Computed values

We ran r2SCAN meta-GGA on FeN (space group F-43m) and found that its volume of the conventional unit cell is 87.36 Å³ and its number of formula units Z is 4. When As₂Se₅Zr (space group P1̄) is calculated with r2SCAN+rVV10, the unit-cell volume (Z = 4) is 834.6 Å³ and the volume per atom is 26.08 Å³.